{"formula": "LiYRh4", "sg": "P6_3mc", "xc": "r2SCAN", "calculated density [g/cm^3]": 8.56, "cohesion energy [eV/atom]": 5.04, "total DOS at the Fermi energy [per eV per atom]": 0.615}
{"formula": "SrAg4In", "sg": "P-62m", "case": "no spin", "xc": "r2SCAN", "calculated density [g/cm^3]": 7.74, "cohesion energy [eV/atom]": 2.82, "total DOS at the Fermi energy [per eV per atom]": 0.42}